CaAl₃Zn [I4mm]
functional: r2SCAN
ρ0λ along c: 64.91 10⁻¹⁶ Ω m²

Ti₄Mo [I4/m]
functional: r2SCAN
ρ0λ along c: 5.391 10⁻¹⁶ Ω m²